{"compound": "Cu₃La₄O₄S₄", "space_group": "I4̄2m", "method": "r²SCAN", "enthalpy of formation [eV per atom]": -2.4}
{"compound": "Ca10V3O12(PO4)3F2", "space_group": "P-6", "system": "(10-11) surface, ending in O over half a plane of Ca, O, O and CaOP, from the bulk band edges", "method": "HSE", "surface ionization energy [eV]": 7.4}
{"compound": "chalcophanite (ZnMn₃O₇·3H₂O)", "method": "r²SCAN+U+rVV10 and HSE06", "optical dielectric constant": 4.64, "ionic dielectric constant": 7.10, "optical index n": 2.15, "optical anisotropy Δn": 0.557, "normal-incidence reflectivity from ε_∞": 0.134, "electronic part of the polarisability (α_el) [Å³ per formula unit]": 21.8}
{"compound": "Li2B6O9F2", "space_group": "Cc", "system": "O on F's site, site 4a at 0.27 0.36 0.15", "method": "r²SCAN with HSE06 band edges", "free-to-bound emission linewidth at 300 K (electron capture in charge state 0) [eV]": 0.99}
{"compound": "NpSe₂S", "space_group": "P2₁/m", "method": "r²SCAN+rVV10", "hull distance [meV/atom]": 1, "cohesive energy [eV per atom]": 4.68, "theoretical density [g/cm³]": 6.93, "DFT+SOC formation energy [eV per atom]": -1.320}
{"compound": "FePoBr₆", "space_group": "P1̄", "method": "r²SCAN+U+rVV10", "enthalpy of formation [eV per atom]": -0.6}
{"compound": "Ba₂P₂TeO₉", "space_group": "P1̄", "method": "HSE", "calculated E_g [eV]": 5.2}
{"compound": "VO₂", "space_group": "P2₁/c", "method": "r²SCAN+U", "effective electron mass at 14° to the [101] direction [m₀]": 1.9, "electron effective mass along the b axis [m₀]": 4.7, "effective electron mass at 14° to the [101̄] direction [m₀]": 16}
{"compound": "Ag₂ScYGe₂", "space_group": "P3m1", "method": "r²SCAN", "mean atomic volume [Å3/atom]": 20}
{"compound": "AgCuFr₂SO₃", "space_group": "Cm", "method": "r²SCAN", "Γ-point frequency of the computational cell's topmost phonon branch [1/cm]": 609.9}
{"compound": "C₂₀H₁₂Cd₃N₁₄S₆", "space_group": "P1̄", "method": "r²SCAN+rVV10", "enthalpy of formation [eV per atom]": 0.1}
{"compound": "C₅H₇N₁₁O₆", "space_group": "P1̄", "method": "r²SCAN+rVV10", "average Bader charge of C [e]": 0.86, "average Bader charge of H [e]": 0.46, "average Bader charge of O [e]": -0.50, "average Bader charge of N [e]": -0.41}
{"compound": "ZnZrHf₄", "space_group": "P4/mmm", "method": "r²SCAN", "occupation n_5d per Hf atom": 3.1, "occupied Hf 5d band centre relative to E_F [eV]": -1.65, "occupation n_4d per Zr atom": 3.1, "occupied Zr 4d band centre relative to E_F [eV]": -1.33, "occupation n_3d per Zn atom": 9.9, "occupied Zn 3d band centre relative to E_F [eV]": -7.43}
{"compound": "CrAlF₆", "space_group": "R3̄", "method": "r²SCAN", "bulk modulus K [GPa]": 43}
{"compound": "C₇H₁₂ClCuN₅O₆", "space_group": "P1̄", "method": "r²SCAN+rVV10", "depth of the other spin channel's band edge below the valence band maximum [eV]": 0.22, "E_CBM(opposite spin) − E_CBM [eV]": 0.24}
{"compound": "KPHSe₃", "space_group": "C2/m", "method": "r²SCAN+rVV10", "occupied Se 4p band centre relative to the VBM [eV]": -2.43}